crystal & symmetry & case & theory & result \\
\hline
Hf7Rh2B11 & Cmcm & element: Rh & DFT (r2SCAN) & surface energy of the lowest termination of the easiest face 1.65 J/m²; work function of the lowest termination of the easiest face 4.06 eV; share of Rh in the easiest face as seen from above 73 % \\
Sr₃Au₈Sn₃ & Pnnm, #58 & - & DFT (r2SCAN) & surface energy of the lowest termination of the easiest face 0.65 J/m²; work function of the lowest termination of the easiest face 3.47 eV \\